Compound, Space group, Theory, Total spin moment [μB/formula unit]
La₄Pt₂Bi, No. 63, DFT (r2SCAN), 0.00